DFT results

[r2SCAN meta-GGA] Zr4SiC2 (P6_3/mmc, #194), (10-11) surface plane: surface formation energy = 1.90 J/m²
[r2SCAN meta-GGA] PdZn2Al (P63/mmc): Pd 4d projected DOS at the Fermi level (states/eV per Pd atom) = 0.090, Zn 3d projected DOS at the Fermi level (states/eV per Zn atom) = 0.008, Al 3p projected DOS at the Fermi level (states/eV per Al atom) = 0.41
[r²SCAN+rVV10] Rb2SeI2Br4 (I4/m, #87): energy separation ΔE to the next valence band = 0.00 eV
[HSE06 hybrid DFT] AlN, H–Mg defect pair (H_i–Mg_Al) (remark: shallow levels aren't counted): highest thermodynamically stable charge state = 1 e, lowest charge at which the defect is stable = -2 e
[r2SCAN meta-GGA] Gd6H2C3O (C2/m): closest Gd–C contact distance = 2.45 angstrom, closest Gd–O contact distance = 2.53 angstrom, closest Gd–H contact distance = 2.55 angstrom
[r2SCAN meta-GGA] ScMnGe2 (Immm, #71): volume per atom = 16.9 Å3/atom
[r²SCAN0] cubic GeTe: calculated band gap Eg = 0.79 eV; vs experiment: GeTe (R3m): optical gap = 0.5 eV
[r2SCAN meta-GGA] Gd3Sc5O12 (Ia-3d): density ρ = 5.54 g/cm³, decomposition energy ΔEd (compound minus competing phases) = 91 meV per atom, crystal binding energy relative to isolated atoms = 7.04 eV per atom
[HSE06 hybrid DFT] scheelite-type BaMoO4 (I4_1/a, #88), (0 0 1) surface plane, film thickness 6.3 Å: calculated Eg^dir = 5.663 eV; vs experiment: bulk BaMoO4 (scheelite, I41/a): optical gap = 4.47 eV (powder, ball-milled 30 min at 850 rpm, crystallite size 27 nm, UV-Vis absorption)
[WC] L10 InMg (remark: doubtful): average Fermi velocity = 12.71 10⁵ m/s
[r²SCAN+rVV10] I4/mmm SnF4(001) on I4/mmm BaO2(001): work of interfacial separation = 0.33 J/m², shortest distance across the interface = 2.64 angstrom, interfacial dipole shift = 2.54 eV
[r2SCAN meta-GGA] Sr2Zn3Sn5 (Ibam, #72), recoil-free γ-ray resonance absorption by tin-119: mean IS (vs. CaSnO3 or SnO2) = 2.22 mm/s
[rev-vdW-DF2] LaB6 (Pm-3m): formation energy = -0.57 eV per atom; vs experiment: formation enthalpy = -400 kJ/mol (cubic hexaboride)
[r²SCAN+rVV10] Cs2Pt3S4 (Fmmm, #69): conduction-band effective mass = 1.30 m₀
[r²SCAN shifted to the HSE06 gap] Tl2Al2Sb2O7 (P-3m1, #164): no(589 nm) = 2.05, refractive index nc at 589 nm = 2.00
[r²SCAN+rVV10] C17H17NO2S (P2_1, #4): Bader partial charge averaged over C sites = 0.11 e, Bader partial charge averaged over H sites = 0.11 e, Bader partial charge averaged over O sites = -1.22 e, Bader partial charge averaged over N sites = -1.34 e, Bader partial charge averaged over S sites = 0.03 e